* InPd (space group Pm-3m, No. 221): DFT (PBEsol) cell volume (Z = 1) 34.24 Å³, volume per atom 17.12 Å³
* ordered Sn0.5Si2Ge0.5C2 (space group Cm, No. 8): DFT (PBE) cell volume 266.8 Å³, number of atoms in the cell 20, volume per atom 13.34 Å³
* Bi2O6RuTi (space group R-3m, No. 166): r2SCAN meta-GGA cell volume (hexagonal axes, Z = 3) 384.9 Å³
* BBaLiO3 (space group C2/m, No. 12): r2SCAN meta-GGA cell volume 297.2 Å³, number of atoms in the cell 24
* Si2Sn (space group P4/nmm): r2SCAN meta-GGA cell volume 144.4 Å³, number of formula units Z 2
* AgAl (space group R-3m): DFT (PBEsol) cell volume (hexagonal axes, Z = 3) 97.26 Å³
* C4NbTa3 (space group Pm-3m, No. 221): DFT (PBE) cell volume 89.85 Å³, number of formula units Z 1, volume per atom 11.23 Å³
* BBaN3PbSr (space group I4/mmm, No. 139): WC cell volume (Z = 4) 520.1 Å³
* Y2Fe3RuAs2P2 (space group C2): MACE-MPA-0 (machine-learned potential) cell volume (20 atoms) 304.6 Å³
* vanadium(III) oxyfluoride (VOF) (space group P21/c, No. 14): MACE-MPA-0 (machine-learned potential) cell volume 127.9 Å³, number of atoms in the cell 12
* LaMn6CoO12 (space group C2/m): PBE+U cell volume (40 atoms) 430.4 Å³
* AlAs3In3P (space group P3m1, No. 156): PET-OMAD-S (machine-learned potential) cell volume 209.1 Å³, number of formula units Z 1
* ferroelectric lithium metatantalate: DFT-LDA cell volume (hexagonal axes, Z = 6) 304.7 Å³, volume per atom 10.16 Å³
* CoInSi (space group P21/m): HSE06 hybrid DFT cell volume (6 atoms) 91.38 Å³
* AgNa3O (space group Pm-3m, No. 221): DFT (PBEsol) cell volume (5 atoms) 97.53 Å³, volume per atom 19.51 Å³
* In2S (space group P63/mmc): r2SCAN meta-GGA cell volume (Z = 2) 155.3 Å³, volume per atom 25.88 Å³
* La2FeZnO6 (space group R-3): DFT (PBEsol) cell volume (hexagonal axes, Z = 3) 342.5 Å³, volume per atom 11.42 Å³
* ε-Cu3Sn (space group Pmmn, No. 59): PET-OMAD-S (machine-learned potential) cell volume (Z = 2) 110.3 Å³
* Au2Na (space group Fd-3m, No. 227): DFT (PBE) cell volume 501.1 Å³, number of atoms in the cell 24
* calcium monophosphide (CaP) (space group P-6m2, No. 187): PET-OMat-S (machine-learned potential) cell volume (4 atoms) 97.68 Å³
* Ag2SnSeTe2 (space group Cmc21): r2SCAN meta-GGA cell volume 759.1 Å³, number of formula units Z 4, volume per atom 31.63 Å³
* As2F8KRb (space group C2, No. 5): BEEF-vdW cell volume 472.1 Å³, number of formula units Z 2, volume per atom 19.67 Å³
* C2N2NbTa7 (space group Pm, No. 6): r2SCAN meta-GGA cell volume 163.5 Å³, number of formula units Z 1
* AlGa3N3P (space group P3m1, No. 156): DFT (PBE) cell volume 109.3 Å³, number of atoms in the cell 8